First-principles data

Q: What does r2SCAN give for the (10$\bar{1}$1) face of Bi$_{6}$IrO$_{12}$ (R$\bar{3}$) (top layer half a plane of BiO, then half a plane of O, half a plane of O, half a plane of BiO and BiO, from the bulk band edges)?
A: The surface ionization energy is 5.1 eV.

Task: estimate the r2SCAN+U result for the (100) face of Mg$_{7}$NiO$_{8}$ (P4/mmm) (top layer Mg$_{4}$O$_{4}$, then Mg$_{3}$NiO$_{4}$, from the bulk band edges).
Answer: surface ionization energy 5.1 eV

Q: What does HSE06 give for the (10-11) surface of MgCrF6 (R-3) (ending in half a plane of Mg over F, from the bulk band edges)?
A: The surface ionization energy is 10.7 eV.

Task: estimate the r2SCAN+U result for the (100) face of SrV$_{4}$O$_{9}$ (P4/n) (top layer O, then VO, from the bulk band edges).
Answer: surface ionization energy 7.0 eV

Q: What does r2SCAN give for the (001) face of Ba$_{2}$SrWO$_{6}$ (I4/m) (top layer SrWO$_{4}$, then O, from the bulk band edges)?
A: The surface ionization energy is 5.5 eV.

Task: estimate the HSE06 result for the (310) face of Sr$_{2}$Ag(AsO$_{4}$)$_{2}$ (C2/m) (top layer 2 O, then O, from the bulk band edges).
Answer: surface ionization energy 7.3 eV

Task: estimate the r2SCAN+U result for the (101) face of ZrVO$_{4}$ (I4$_{1}$/a) (top layer ZrO, then O, from the bulk band edges).
Answer: surface ionization energy 4.0 eV

Task: estimate the r2SCAN result for the (0001) surface of Ba2ZnTeO6 (R-3m) (ending in half a plane of Zn over Ba, from the bulk band edges).
Answer: surface ionization energy 4.9 eV

Task: estimate the HSE06 result for the (001) face of Ca$_{2}$Fe$_{7}$O$_{11}$ (C2/m) (top layer CaO, then O and Fe, from the bulk band edges).
Answer: surface ionization energy 2.5 eV